Crystal; Symmetry; Functional; Remark; Heat of formation [eV per atom]; experiment
HfK₄O₄; P1̄, #2; r²SCAN; -; -2.3; -
NiCO3; R-3c; vdW-DF2; -; -1.3; formation enthalpy = -694.5 kJ/mol (298.15 K)
GaPtMg₂; P6₃/mmc, #194; r²SCAN; -; -0.7; -
tetragonal double perovskite barium yttrium tantalate; -; HSE06; -; -3.3; -
PtTaSe₅; Cmcm, #63; MS-B86bl; doubtful: it includes the strain energy of another functional's geometry; -0.5; -
ordered HgS₀.₇₅Te₀.₁₂₅Se₀.₁₂₅; Pm, #6; PBEsol; doubtful: two programs disagree under PBEsol; -0.2; -
CsCl-type TlI; Pm-3m; r2SCAN-L; -; -0.7; TlI (Cmcm): formation enthalpy = -124 kJ/mol
ZnNi4O8; R-3m; r²SCAN; -; -1.1; -
ordered CaSn₀.₅Ge₀.₅O₃; I4/m, #87; MACE-MPA-0 (machine-learned potential); -; -2.4; -
Al₂AgAsSe₂; I4̄m2, #119; HSE06; -; -0.7; -
Al₂Ga₂InBAs₆; Cm, #8; r²SCAN; -; -0.3; -
LaInS2; Amm2; LDA; -; -1.6; -
Ta10Al6B; P-31m; r²SCAN; -; -0.4; -
beryllium arsenide (Be₃As₂); Ia3̄, #206; r²SCAN; -; -0.1; -
ordered Sr₀.₅Ca₀.₅HfO₃; P4/mmm, #123; MACE-MPA-0 (machine-learned potential); -; -3.5; -
Y2Pt3AuSn4; P-4m2; r²SCAN; -; -0.8; -